tetragonal Fe₂BaC₂ [I4/mmm, #139], +1.5% isotropic strain within the (001) plane by DFT (r2SCAN) → strain normal to the (001) plane -1.023 %
tetragonal AgFe₈ [I4/mmm, #139], -1.2% isotropic strain within the (001) plane by DFT (PBEsol) → strain normal to the (001) plane 1.972 %